Calculated properties

Formula, Symmetry, System, Theory, Europium isomer shift referenced to EuF3 [mm/s], Europium nuclear quadrupole coupling e²Qq [mm/s], Vzz(Eu) [×10²¹ V/m²], (Vxx − Vyy)/Vzz at the Eu site
Ca2EuAsCl3, "P4/mmm, No. 123", Mössbauer hyperfine parameters of 151Eu, r²SCAN+rVV10, -11.5, -23.52, -18.7, 0.00